DFT results

compound	symmetry	theory	phonon-limited resistivity at 77 K from the Ziman formula (r2SCAN, including any spin-orbit correction) [uOhm cm]
LiPt	P-6m2	the Boltzmann equation for a metal (r²SCAN, scaled by Ziman's formula, with PBEsol's spin-orbit correction)	0.90